Computed values

| compound | space group | system | method | remark | result |
|---|---|---|---|---|---|
| Nb12IrIn3 | Pmmm | - | r2SCAN | - | average volume per atom 18.2 Å³/atom |
| LiCaPuO5 | C2/c | - | r2SCAN+U | - | principal EFG component V_zz at the Li site 0.096 ×10²¹ V/m²; EFG asymmetry parameter η at the Li site 0.67; Li quadrupolar coupling constant C_Q (absolute value) 0.093 MHz; highest Li NQR frequency 0.050 MHz; principal EFG component V_zz at the Ca site 6.61 ×10²¹ V/m²; EFG asymmetry parameter η at the Ca site 0.32 |
| CeMnH5 | Cmcm | - | r2SCAN | - | ε_2^inter(0.5 eV) 20; ε_2^inter(0.75 eV) 17; ε_2^inter(1 eV) 11; ε_2^inter(1.25 eV) 6.9; ε_2^inter(1.5 eV) 4.7; ε_2^inter(2 eV) 3.0 |
| In2O3 | Pnma | - | r2SCAN shifted to the HSE06 gap | - | theoretical absorption threshold measured from the band-gap energy 0.25 eV; direct optical absorption onset E_onset at 10 μm⁻¹ 3.14 eV; α at 589 nm (direct transitions only) 2.5 per μm; ideal PCE at 0.5 μm absorber thickness (direct transitions only) 20.5 % |
| Fe7GaAl4 | Cm | - | r2SCAN | the magnetic order is undecided | maximum atomic magnetic moment μ_max 2.80 Bohr magnetons; μ_0M 0.00 T; Fermi-level spin polarization magnitude 0.00 %; E(lowest non-FM order) − E(FM) -2 meV per magnetic atom |
| LaInWO6 | P-31c | holes | r2SCAN + SOC | The holes are so heavy that they may hop rather than move in bands, which the calculation assumes | thermopower at 600 K for a doping level of 1e+18 cm⁻³ 840 uV/K; thermopower at 600 K for a doping level of 1e+19 cm⁻³ 642 uV/K; thermopower at 600 K for a doping level of 1e+20 cm⁻³ 444 uV/K; thermopower at 600 K for a doping level of 1e+21 cm⁻³ 249 uV/K |
| Sc3Zr8 | C2/m | - | r2SCAN | - | reflectivity at 450 nm 51 %; reflectivity at 550 nm 53 %; reflectivity at 633 nm 59 %; reflectivity at 650 nm 60 % |
| Sr4Fe4O11 | Cmmm | - | r2SCAN+U | - | F_vib(50 K) 57 meV per atom; F_vib(100 K) 55 meV per atom; F_vib(200 K) 45 meV per atom; F_vib(298 K) 26 meV per atom; F_vib(600 K) -69 meV per atom; F_vib(1000 K) -252 meV per atom |
| SnTe | P42/mmc | - | PBEsol | doubtful | mean carrier speed at the Fermi energy 5.930 10⁵ m/s |
| MgMnRuGa | F-43m | - | r2SCAN | - | average volume per atom 14.4 Å³/atom |
| NiMnSe2 | P-4m2 | - | r2SCAN+rVV10 | - | μ_0M 0.42 T; spin polarisation at the Fermi level 100 % |
| amorphous Sn46Ga34In20 oxide | - | - | r2SCAN+rVV10 | a learned potential made the glass | density 6.30 g/cm^3 |
| CoNi2Zn | Fm-3m | - | r2SCAN | - | density 8.86 g/cm^3; energy relative to competing phases 83 meV per atom; cohesion energy 3.93 eV per atom; density of states at the Fermi level 0.68 per eV per atom |
| U3Np2PuN6 | C2/m | - | r2SCAN | - | magnetic moment 0.00 μ_B/atom |
| Nb2PdPt | Cmmm | - | r2SCAN | - | real permittivity ε′ at 633 nm -12; ε″(633 nm) 29 |
| InGaZnO4 | P2/m | vacancy-lithium pair (v_{O}–Li_{Zn}), an ordered alloy | r2SCAN | - | transition level (−/+) above E_v 1.91 eV |